First-principles data

| crystal | symmetry | theory | remark | result |
|---|---|---|---|---|
| Pt3ZrCa2Ge4 | P-4m2, #115 | r2SCAN | - | unit cell volume 196.9 Å³; number of atoms in the cell 10; volume per atom 19.69 Å³ |
| Ni2Mn | P-3m1, #164 | LDA | - | unit cell volume 30.00 Å³; number of atoms in the cell 3; volume per atom 10.00 Å³ |
| B2 VRu | Pm-3m | OFR2 | - | unit cell volume (Z = 1) 26.40 Å³ |
| BiLaNa2S4 | P2/m, #10 | r2SCAN+rVV10 | - | unit cell volume 194.3 Å³; number of atoms in the cell 8 |
| Ga2Se2Te | C2/m, #12 | PBEsol | - | unit cell volume 237.8 Å³; number of atoms in the cell 10 |
| AlB2-type CaGa2 | P6/mmm | LDA | doubtful: it relaxed to a cell whose proportions differ from the given one's by over 8% | unit cell volume (3 atoms) 61.55 Å³ |
| MgGeSiO5 | C2/c, #15 | r2SCAN | - | unit cell volume 340.2 Å³; number of atoms in the cell 32; volume per atom 10.63 Å³ |
| L12 Rh3Hf | - | PBEsol | - | unit cell volume 59.08 Å³; number of formula units Z 1 |
| Cr5Fe3O12 | R3, #146 | r2SCAN | - | unit cell volume (hexagonal axes) 586.2 Å³; number of formula units Z 3 |
| Ti3ScN4 | Pm-3m, #221 | PBEsol+SOC | - | unit cell volume 77.82 Å³; number of atoms in the cell 8; volume per atom 9.728 Å³ |
| Pb2HgS2Br2 | C2/m | r2SCAN+rVV10 | - | unit cell volume (Z = 2) 417.8 Å³ |
| Sb8Se3 | C2/m, #12 | rev-vdW-DF2 | - | unit cell volume (22 atoms) 643.9 Å³ |
| YZnSn | P3m1 | r2SCAN | - | unit cell volume (Z = 3) 206.2 Å³ |
| AlInZnO4 | Cmcm, #63 | r2SCAN | - | unit cell volume 322.3 Å³; number of atoms in the cell 28 |
| ordered Cd0.25Hg0.75Se | Pm-3m, #221 | HSE03 | - | unit cell volume 187.8 Å³; number of atoms in the cell 8 |
| YbP2O4Cl | Pmmm, #47 | r2SCAN | - | unit cell volume (16 atoms) 337.4 Å³ |
| NaPbIrH6 | P3m1 | LDA | - | unit cell volume 96.01 Å³; number of atoms in the cell 9 |
| SrHfAs2 | R-3m | r2SCAN | - | unit cell volume (hexagonal axes, Z = 3) 295.6 Å³; volume per atom 24.63 Å³ |
| SiTeS | C2/m, #12 | r2SCAN+rVV10 | - | unit cell volume (Z = 4) 358.2 Å³ |
| Ba2TiTaO6 | P4/mmm | PET-OMat-S (machine-learned potential) | - | unit cell volume 137.0 Å³; number of atoms in the cell 10; volume per atom 13.70 Å³ |
| half-Heusler BiMgLi | F-43m, #216 | PBE | - | unit cell volume 316.9 Å³; number of formula units Z 4 |
| Rh2NpGe2 | I4/mmm, #139 | MACE-MPA-0 (machine-learned potential) | - | unit cell volume (Z = 2) 178.5 Å³ |
| NbO4Cl | P21, #4 | r2SCAN+rVV10 | - | unit cell volume (12 atoms) 171.7 Å³ |
| Ge3Bi2Se6 | R3m, #160 | r2SCAN+rVV10 | - | unit cell volume (hexagonal axes) 846.9 Å³; number of formula units Z 3 |
| ZnBa2S3 | Pnma, #62 | PET-MAD-S 1.6+D3(BJ) (machine-learned potential) | - | unit cell volume 631.4 Å³; number of atoms in the cell 24 |
| CeSrO3 | P3m1, #156 | SevenNet-0 (machine-learned potential) | - | unit cell volume (Z = 1) 78.61 Å³ |
| Cu3Ni | Pm-3m, #221 | r2SCAN | - | unit cell volume 44.52 Å³; number of atoms in the cell 4 |
| PtZrBa | P4/nmm, #129 | mBEEF | - | unit cell volume (6 atoms) 171.1 Å³ |
| Ti2SiS5 | P-1, #2 | r2SCAN+rVV10 | - | unit cell volume (48 atoms) 932.6 Å³; volume per atom 19.43 Å³ |
| PdLiPt3 | P2/m, #10 | PBEsol | - | unit cell volume 142.8 Å³; number of formula units Z 2; volume per atom 14.28 Å³ |
| Co3CrO8H4 | P-1, #2 | r2SCAN+rVV10 | - | unit cell volume (32 atoms) 218.6 Å³ |
| CeRbS2 | R-3m, #166 | MACE-MPA-0 (machine-learned potential) | - | unit cell volume (hexagonal axes) 360.4 Å³; number of formula units Z 3; volume per atom 30.03 Å³ |